| Crystal | Space group | Theory | Result |
|---|---|---|---|
| Hf2SnTiO8 | Cmm2 | r2SCAN | E_f -3.1 eV/atom |
| CeEuCuTeSe2 | Cmcm | r²SCAN+rVV10 | average net Bader charge per Ce atom 1.72 e; average net Bader charge per Eu atom 1.47 e; average net Bader charge per Cu atom 0.19 e; average net Bader charge per Te atom -1.03 e; average net Bader charge per Se atom -1.18 e |